crystal; symmetry; theory; result
Li3Al2GaO6; C2/m; DFT-PBE; unit cell volume (Z = 2) 205.8 Å³
Zr6GaAl; P-6m2; N12; "volume of the conventional unit cell 163.6 Å³; number of atoms in the cell 8"
BaSb; P63/mmc; DFT-r2SCAN; volume of the unit cell (4 atoms) 176.5 Å³
HfGaSb; P4/nmm; r2SCAN+rVV10; conventional cell volume (Z = 2) 125.9 Å³